First-principles data

formula; symmetry; functional; result
ZrTiSi; Pnma; DFT (PBEsol); "conventional cell volume 206.6 Å³; number of atoms in the cell 12"
LuW2B6; P6/mmm; DFT (r2SCAN); "conventional cell volume 83.16 Å³; number of atoms in the cell 9"
Ca6Sb3Br2Cl; P31m; DFT (PBEsol); "conventional cell volume 411.6 Å³; number of atoms in the cell 12"
Ni2V2O7; P-3; r2SCAN+rVV10; "conventional cell volume (Z = 2) 235.0 Å³; volume per atom 10.68 Å³"
AgInS2; Fd-3m; DFT (r2SCAN); "conventional cell volume 1272 Å³; number of formula units Z 16"
Fe5Ga2Si; P4/mmm; DFT (r2SCAN); "conventional cell volume 97.12 Å³; number of formula units Z 1; volume per atom 12.14 Å³"
Ba2InSn3; Cm; PET-OMat-S (machine-learned potential); "conventional cell volume 415.7 Å³; number of formula units Z 2"
CsTl2NbTe4; I-42m; PET-OMAD-S (machine-learned potential); "conventional cell volume (Z = 2) 605.1 Å³; volume per atom 37.82 Å³"